First-principles data

- C14H14B2N2NiO8S4 in P-1, triclinic: r²SCAN+rVV10 distance to the next valence band 0.50 eV
- C5H3AgBrNO3S in C2/c, monoclinic: r²SCAN+rVV10 distance to the next valence band 0.00 eV
- F6NaTlZn in P-31c, trigonal: r2SCAN distance to the next valence band 0.00 eV
- Al7S12Tl3 in P21, monoclinic: r2SCAN distance to the next valence band 0.00 eV
- LiCa2IO6 in R-3: r2SCAN distance to the next valence band 0.08 eV
- KLiPO3F·H2O in P21/c: r2SCAN distance to the next valence band 0.00 eV
- Mg3SnTe4 in I-42m, tetragonal: r²SCAN+rVV10 distance to the next valence band 1.77 eV
- MgCN2 in Pnma: r2SCAN distance to the next valence band 0.00 eV
- glaserite-type K3O8V2Y: r2SCAN distance to the next valence band 0.00 eV
- C8H20N6O4S2 in P-1, triclinic: r²SCAN+rVV10 distance to the next valence band 0.01 eV
- Ba3Si2Zn in P21/c, monoclinic: r2SCAN distance to the next valence band 0.03 eV
- Br7Nb3Po in P3m1, trigonal: r²SCAN+rVV10 distance to the next valence band 0.00 eV